DFT results

Compound, Space group, Method, Result
As2Mg2Zn, P3m1, HSE, unit cell volume (Z = 1) 100.8 Å³
In2AlP3, P3m1, PET-MAD-S 1.6+D3(BJ) (machine-learned potential), unit cell volume (Z = 1) 141.5 Å³; volume per atom 23.58 Å³
rutile O2Te, -, PET-OMat-S (machine-learned potential), unit cell volume 88.65 Å³; number of formula units Z 2
CsCoFeO4, P63, r²SCAN+U, unit cell volume (Z = 2) 255.6 Å³
B2CoNi, Amm2, GGA-PBE, unit cell volume 63.50 Å³; number of formula units Z 2
GeRu2Zr, Fm-3m, r²SCAN, unit cell volume 243.5 Å³; number of atoms in the cell 16
NaSrSnBiO6, F-43m, WC, unit cell volume (40 atoms) 576.0 Å³
GaMg2NaS4, I-4, r²SCAN, unit cell volume (16 atoms) 367.5 Å³
PtPdNi2Ge4, Pm, GGA-PBE, unit cell volume (8 atoms) 123.2 Å³
F6Li2Tc, P-31m, r²SCAN+rVV10, unit cell volume (9 atoms) 92.07 Å³
GdO6Rb3Sc2, C2/m, HSE, unit cell volume (Z = 2) 375.4 Å³; volume per atom 15.64 Å³
Mg2Ni3P, R-3m, r²SCAN, unit cell volume (hexagonal axes) 226.3 Å³; number of atoms in the cell 18
AsClTe, P6_3mc, rVV10, unit cell volume (6 atoms) 165.8 Å³
F6K3Sc, I4/m, GGA-PBEsol, unit cell volume (Z = 2) 343.0 Å³
Ba2GeO4, I4/mmm, r²SCAN+D3(BJ)-ATM, unit cell volume (Z = 2) 206.1 Å³
C5H9NO6P2S, P-1, r²SCAN+rVV10, unit cell volume 458.9 Å³; number of atoms in the cell 48; volume per atom 9.560 Å³